DFT results

| crystal | symmetry | case | experimental value | functional | remark | result |
|---|---|---|---|---|---|---|
| LiMo2O3(PO4)2 | P21/m | - | - | r2SCAN+U | - | formation energy -2.3 eV per atom |
| Ru2WO6 | P-421m | double counting: fixed, bands: pbesol, kelvin: 600 | - | PBEsol+DMFT at 600 K with a fixed double counting, paramagnetic | - | paramagnet's gap by DMFT 0.0 eV; mass enhancement by DMFT 1.79; electronic heat capacity coefficient γ by DMFT, per formula unit 21.2 mJ/(mol K²); paramagnet's largest lasting local moment along one axis by DMFT 0.67 μB; largest instantaneous local moment along one axis by DMFT 1.52 μB |
| Fm-3m NaF(100) on Pm-3m BaZrO3(100) | - | - | - | r2SCAN+rVV10 with HSE06 band edges | - | valence offset (film less substrate) -2.84 eV; conduction offset (film less substrate) 1.32 eV |
| BaSrPdO3 | Imm2 | - | - | DFT (r2SCAN) | signs depend on the cell's orientation | ions' part of the Pockels coefficient (r23) 4.39 pm/V; ions' part of the Pockels coefficient (r33) 1.18 pm/V; ions' part of the Pockels coefficient (r42) -0.48 pm/V; ions' part of the Pockels coefficient (r51) 0.38 pm/V; ions' part of the Pockels coefficient (r13) 0.44 pm/V |
| Ba3La3ScTe8 | R-3m | - | - | r2SCAN+rVV10 | - | electrons per atom (filled shells, Ba 5p) 6.0; band centre from the Fermi level (filled shells, Ba 5p) -14.56 eV; electrons per atom (filled shells, La 5d) 2.0; electrons per atom (filled shells, La 4f) 0.2; band centre from the Fermi level (filled shells, La 4f) -2.75 eV; electrons per atom (filled shells, Sc 3d) 1.7 |
| Hf2Zr3N4 | No. 164 | - | - | DFT (r2SCAN) | - | absorption of a small sphere in water (400 to 700 nm) 32 μm²/μm³; absorption of a small sphere in water (700 to 1350 nm) 5.0 μm²/μm³ |
| MgAu2SiTe4 | No. 121 | - | - | TASK | - | hole mass (harmonic mean over directions) 0.197 m_e |
| ZrNbTe4 | No. 12 | - | - | MACE-MPA-0 (machine-learned potential) | doubtful: it includes the strain energy of another functional's geometry | formation energy -0.7 eV per atom |
| CdBeTe2 | No. 122 | indium atom occupying a cadmium lattice site, in the growth that favours it most | - | r2SCAN+rVV10 with HSE06 band edges | - | formation energy with Fermi level at valence band top (charge +1) -0.70 eV; formation energy with Fermi level at valence band top (charge 0) 1.08 eV; formation energy with Fermi level at valence band top (charge -1) 3.05 eV; formation energy with Fermi level at valence band top (charge -2) 6.03 eV; formation energy with Fermi level at valence band top (charge -3) 8.83 eV |
| YAg2Zn | No. 63 | - | - | DFT (r2SCAN) | - | unscreened plasma energy of free electrons 5.03 eV; least unscreened plasma energy over polarisations 4.81 eV; lowest plasmon 10.55 eV; plasmonic quality −ε1/ε2 at 633 nm 1.2; sunlight absorbed by an opaque piece 28 %; daylight through a 10 nm film 41 % |
| Na3Y2ScTe6 | No. 12 | - | - | r2SCAN+rVV10 | - | electron density of states mass 1.4 m_e; effective density of conduction states at 300 K 4.1e+19 per cm³; distance to the next conduction band 0.19 eV; hole mass 0.50 m_e; hole density of states mass 0.99 m_e; effective density of valence states at 300 K 2.5e+19 per cm³ |
| TaN(10-11) [P-62m] on C-type Dy2O3(110) | - | - | - | r2SCAN+rVV10 | this method failed a lab check: work of separation | work of separation 1.94 J/m² |
| Mg3Nb2O8 | No. 64 | samarium atom occupying a magnesium lattice site, site 8e at 0.25 0.13 0.25 | - | hybrid DFT (HSE06) | 4f levels left out | transition level above valence band (+1/0) 4.94 eV; transition level below conduction band (+1/0) 1.17 eV |
| vanadium(IV) oxyfluoride | No. 1 | - | - | r2SCAN+U | - | electron effective mass 16.00 electron masses |
| Na2BiInBr6 | No. 146 | - | - | r2SCAN+rVV10 | - | quadrupole coupling size (In) 26.3 MHz; highest NQR line (In) 4.39 MHz |
| Sr5BiPO2 | No. 8 | - | - | PBEsol+D3(BJ) | - | hole mass (harmonic mean over directions) 0.904 m_e |
| Sc6TeO12 | No. 148 | - | - | DFT (r2SCAN) | - | mean Bader charge (Sc) 2.12 e; mean Bader charge (Te) 3.47 e; mean Bader charge (O) -1.35 e |
| ZrMnGa5 | No. 123 | - | - | DFT (r2SCAN) | - | mean Bader basin volume (Zr) 15.0 Å³; mean Bader basin volume (Mn) 12.5 Å³; mean Bader basin volume (Ga) 17.8 Å³ |
| Rb2MoF6 | No. 164 | - | - | r2SCAN+U | - | electrons per atom (filled shells, Rb 4p) 6.0; band centre from the valence band top (filled shells, Rb 4p) -9.25 eV; electrons per atom (filled shells, Mo 4d) 3.4; band centre from the valence band top (filled shells, Mo 4d) -3.90 eV; electrons per atom (filled shells, F 2p) 5.6; band centre from the valence band top (filled shells, F 2p) -4.09 eV |
| Sr2CoRhO6 | No. 12 | - | - | r2SCAN+U | - | plasma frequency 1.89 eV; rms Fermi velocity 2.70 ×10⁵ m/s; resistivity times mean free path 40.2 ×10⁻¹⁶ Ω m²; lowest plasma frequency 1.74 eV; highest plasma frequency 2.08 eV; resistivity times mean free path along best axis 32.5 ×10⁻¹⁶ Ω m² |
| body-centered cubic argon | - | - | Ar (solid, Fm-3m): exciton binding energy = 2.1 eV (single crystal, n=1 Frenkel exciton), refractive index = 1.29 (20 K) | HSE06+BSE | - | binding energy of the lowest direct exciton 2.487 eV; energy of the lowest bright exciton 7.695 eV; refractive index at 589 nm with excitons 1.394 |
| ordered Hg0.6Zn0.4Te | No. 8 | - | - | AM05 | - | formation energy -0.2 eV per atom |
| Na2BeSiS4 | No. 82 | - | - | DFT (r2SCAN) | - | volume 20 Å³ per atom |
| wurtzite InN | P63mc | - | - | HSE06+SOC | - | undoped conductivity over relaxation time (600 K) 0.0093 ×10¹⁸ per Ω m s; undoped conductivity over relaxation time (900 K) 0.14 ×10¹⁸ per Ω m s |
| Sr2Cu2Zn3 | No. 12 | - | - | DFT (r2SCAN) | - | plasma frequency 4.82 eV; rms Fermi velocity 6.11 ×10⁵ m/s; resistivity times mean free path 14.3 ×10⁻¹⁶ Ω m²; lowest plasma frequency 3.70 eV; highest plasma frequency 5.53 eV; resistivity times mean free path along best axis 11.3 ×10⁻¹⁶ Ω m² |
| TiNbMoCo | No. 44 | - | - | r2SCAN+rVV10 | - | volume 15 Å³ per atom |
| Sr2FeO2Cl2 | I4/mmm | - | - | DFT (r2SCAN) | - | lowest optical phonon at the zone centre (negative if imaginary) 88.93 cm⁻¹ |
| wurtzite BAs | P63mc | - | - | DFT (r2SCAN) | - | mean phonon frequency (B) 637 cm-1; mean phonon frequency (As) 242 cm-1 |
| Co6InO8 | No. 225 | - | - | DFT (r2SCAN) | - | density 5.458 g/cm³; mean distance to the nearest neighbour 1.895 Å; lattice constant a 8.987 Å; mean distance from the Co site to its 4 nearest neighbours 1.872 Å |
| lithiophilite (lithium manganese(II) phosphate) | - | - | - | r2SCAN+U | - | field gradient Vzz (Li) -0.064 ×10²¹ V/m²; field gradient's asymmetry (Li) 0.08; quadrupole coupling size (Li) 0.062 MHz; highest NQR line (Li) 0.031 MHz; field gradient Vzz (Mn) 3.66 ×10²¹ V/m²; field gradient's asymmetry (Mn) 0.34 |
| SiSrTiOxNy glass (Si:Sr:Ti = 64:29:7, O:N = 70:30) | - | - | - | DFT (r2SCAN) | a learned potential made the glass | formation energy -2.462 eV/atom |
| zinc-blende InP | F-43m | Be on In's site next to N on P's site | - | hybrid DFT (HSE06) | - | binding energy (positive if they attract) (Be_In(-1) + N_P(0) + 3 h⁺ → Be_In–N_P(+2)) 0.40 eV; binding energy (positive if they attract) (Be_In(-1) + N_P(0) → Be_In–N_P(-1)) -0.14 eV |